First-principles data

At the r2SCAN+rVV10 level, PtI₃Cl (space group No. 9) shows a unit cell volume (20 atoms) of 647.8 Å³ and a volume per atom of 32.39 Å³.